First-principles data

Within PBEsol, Al2As4Ba2Mg [C2/m] is found to have a volume of the conventional unit cell (Z = 2) of 448.7 Å³. NbO24P6V3 [P1] was studied in r2SCAN+U, where its volume of the conventional unit cell (34 atoms) equals 447.1 Å³ and its volume per atom equals 13.15 Å³. As2LiSn2 [R-3m] was studied in PBEsol, where its volume of the conventional unit cell (hexagonal axes, 15 atoms) equals 342.0 Å³. 1T-Se2Ti was studied in LDA, where its volume of the conventional unit cell (Z = 1) equals 59.23 Å³. Within PBEsol, Hg4S3Te [Amm2] is found to have a volume of the conventional unit cell (16 atoms) of 440.6 Å³. Within r²SCAN, Li7O2 [P21/m] is found to have a volume of the conventional unit cell of 916.6 Å³ and a number of formula units Z of 8. Within r2SCAN+SOC, C2CuK [P4/mmm] is found to have a volume of the conventional unit cell (Z = 1) of 89.04 Å³. Within r²SCAN, N11Si6Y3 [P4bm] is found to have a volume of the conventional unit cell of 475.1 Å³ and a number of formula units Z of 2. Within r²SCAN, AsIn2LiSe2 [I-4m2] is found to have a volume of the conventional unit cell of 324.1 Å³ and a number of atoms in the cell of 12. β-InSe [P6_3/mmc] was studied in rev-vdW-DF2, where its volume of the conventional unit cell (Z = 4) equals 240.3 Å³. Within r2SCAN+U, Mn2Cm2O7 [Fd-3m] is found to have a volume of the conventional unit cell of 1039 Å³, a number of atoms in the cell of 88 and a volume per atom of 11.81 Å³. Sr2AlBiO6 [P4/mmm] was studied in r²SCAN, where its volume of the conventional unit cell (Z = 1) equals 129.3 Å³ and its volume per atom equals 12.93 Å³. MnFeCo2 [P4/mmm] was studied in r²SCAN, where its volume of the conventional unit cell equals 45.92 Å³ and its number of formula units Z equals 1. Within r²SCAN, Hg3Ta [P-6m2] is found to have a volume of the conventional unit cell of 82.06 Å³ and a number of formula units Z of 1. Ge2In3Mg3 [P6_3/mcm] was studied in r²SCAN, where its volume of the conventional unit cell (Z = 2) equals 352.0 Å³. Within MS-B86bl, F6KP [R-3] (remark: doubtful) is found to have a volume of the conventional unit cell (hexagonal axes) of 373.2 Å³ and a number of formula units Z of 3. Within PET-OMat-S (machine-learned potential), Sc2NbGaC [P4/mmm] is found to have a volume of the conventional unit cell (5 atoms) of 85.53 Å³. TiMo2 [I4/mmm] was studied in PBE, where its volume of the conventional unit cell equals 95.12 Å³ and its number of atoms in the cell equals 6. Cu2NiW [P4/mmm] was studied in HSE06, where its volume of the conventional unit cell (Z = 1) equals 50.77 Å³. Within HSE06+D3(BJ), 3R-Se2Ta is found to have a volume of the conventional unit cell (hexagonal axes, 9 atoms) of 183.9 Å³. MgO2Zn [R-3m] was studied in optB88-vdW, where its volume of the conventional unit cell (hexagonal axes) equals 118.0 Å³, its number of atoms in the cell equals 12 and its volume per atom equals 9.830 Å³. Zn2HgGe3As6 [C2] was studied in HSE06, where its volume of the conventional unit cell equals 567.1 Å³ and its number of atoms in the cell equals 24. AuSbO2 [R-3m] was studied in PW91, where its volume of the conventional unit cell (hexagonal axes, 12 atoms) equals 215.9 Å³. Within r2SCAN+D3(BJ), GeO2 [Ima2] is found to have a volume of the conventional unit cell (Z = 8) of 452.0 Å³. Au2S [Pn-3m] was studied in r²SCAN, where its volume of the conventional unit cell equals 147.1 Å³, its number of atoms in the cell equals 6 and its volume per atom equals 24.52 Å³. CdSe3Zn2 [Imm2] was studied in vdW-DF-C09, where its volume of the conventional unit cell equals 296.8 Å³ and its number of formula units Z equals 2. Within r²SCAN, NiO2Rb [I-42d] is found to have a volume of the conventional unit cell (Z = 4) of 255.0 Å³ and a volume per atom of 15.94 Å³. F4LiZn [P2_1/c] was studied in r²SCAN, where its volume of the conventional unit cell equals 127.8 Å³ and its number of formula units Z equals 2. Within MACE-MPA-0 (machine-learned potential), AlAs3In2 [Cmc2_1] is found to have a volume of the conventional unit cell of 658.0 Å³ and a number of formula units Z of 4. Within PBEsol, CdMgP4Si2 [I-4] is found to have a volume of the conventional unit cell of 332.9 Å³, a number of formula units Z of 2 and a volume per atom of 20.81 Å³. Within MACE-MPA-0 (machine-learned potential), Pb5Se7SnZn [R3m] is found to have a volume of the conventional unit cell (hexagonal axes, 42 atoms) of 1192 Å³ and a volume per atom of 28.38 Å³. AsB2P [P-4m2] was studied in r2SCAN+rVV10, where its volume of the conventional unit cell equals 100.7 Å³ and its number of formula units Z equals 2.